tetragonal Ga2V5Ti [P-4m2]; DFT (r2SCAN); volume of the unit cell 115.4 Å³; number of atoms in the cell 8
monoclinic Sn5MgTe6 [C2/m]; hybrid DFT (HSE06); unit-cell volume (24 atoms) 748.9 Å³
orthorhombic TiSiO4 [Imm2]; hybrid DFT (HSE06); cell volume (24 atoms) 542.6 Å³
rhombohedral InBAs2 [R3m]; DFT (LDA); conventional cell volume (hexagonal axes) 239.4 Å³; number of atoms in the cell 12
tetragonal CuIr2Hf [P4/mmm]; mBEEF; unit-cell volume 57.39 Å³; number of formula units Z 1; volume per atom 14.35 Å³
Cu9Zn2Ge [P4/mmm]; MACE-MPA-0 (machine-learned potential); unit cell volume (12 atoms) 150.6 Å³; volume per atom 12.55 Å³
Sn2GeI6 [P-31m]; r²SCAN+rVV10; cell volume 351.8 Å³; number of formula units Z 1
TaMo6 [R-3m]; DFT (LDA); unit cell volume (hexagonal axes) 323.2 Å³; number of atoms in the cell 21; volume per atom 15.39 Å³
zinc-blende AlP; revPBE+D3; cell volume 159.5 Å³; number of formula units Z 4
NbNiRhAl3 [I4/mmm]; PET-OMat-S (machine-learned potential); volume of the unit cell 340.8 Å³; number of atoms in the cell 24
rock-salt GaAs [Fm-3m]; DFT (LDA); cell volume 145.5 Å³; number of formula units Z 4; volume per atom 18.19 Å³
rhombohedral OsV3Pa2 [R-3m]; DFT (r2SCAN); cell volume (hexagonal axes) 312.3 Å³; number of formula units Z 3
tetragonal MoLi4O4 [I4/m]; DFT-PBEsol; cell volume (18 atoms) 184.3 Å³; volume per atom 10.24 Å³
monoclinic Ti2SnS2Se4 [C2]; HSE06+D3(BJ); unit cell volume (18 atoms) 382.9 Å³
orthorhombic CrScFeYN4 [P2_12_12]; DFT (r2SCAN); cell volume V (32 atoms) 353.6 Å³
cubic K8SiTe3F6 [Pm-3m]; hybrid DFT (HSE06); volume of the unit cell 547.2 Å³; number of formula units Z 1
trigonal GaLi5S4 [P3_121]; r²SCANh; unit cell volume (Z = 6) 1007 Å³
Zr6FeNi [Fmmm]; PET-OMat-S (machine-learned potential); volume of the conventional unit cell (Z = 4) 626.0 Å³
tetragonal PdNbGe [I4mm]; AM05; conventional cell volume (Z = 2) 92.49 Å³
cubic Ta2Ga2Cu3CaO12 [Pn-3]; r²SCAN+U; cell volume (Z = 2) 415.6 Å³
monoclinic V2K4S7 [C2/m]; r²SCAN+rVV10; unit cell volume 730.6 Å³; number of formula units Z 2
hexagonal PbCsCO3F [P-6m2]; vdW-DF2; cell volume V (Z = 1) 135.6 Å³; volume per atom 19.37 Å³
orthorhombic MnGeSiO6 [Pmn2_1]; r²SCAN+U; unit cell volume 157.7 Å³; number of atoms in the cell 18; volume per atom 8.760 Å³
2H-AuAlO2 [P63/mmc]; DFT-PBEsol; unit cell volume (Z = 2) 89.80 Å³
tetragonal InLa4SbS9 [P4_12_12]; DFT-PBE; unit cell volume (120 atoms) 3070 Å³
CaAsO2Cl [P21/m]; PBEsol+D3(BJ); cell volume (10 atoms) 168.6 Å³
orthorhombic GaGd [Cmcm]; PET-OMat-S (machine-learned potential); conventional cell volume (8 atoms) 197.7 Å³
B5AlN4P2 [R3]; DFT (r2SCAN); conventional cell volume (hexagonal axes) 322.3 Å³; number of formula units Z 3
tetragonal NiCo5 [P4/mmm]; MEAM (force field); volume of the conventional unit cell (Z = 1) 66.23 Å³
MgFeCo2 [R3m]; DFT (r2SCAN); unit cell volume (hexagonal axes) 483.1 Å³; number of formula units Z 9
Cd2Zn3S4Se [Imm2]; PET-OMat-S (machine-learned potential); cell volume (20 atoms) 462.2 Å³
GdNi2 [Fd-3m]; DFT (r2SCAN); unit cell volume (24 atoms) 365.0 Å³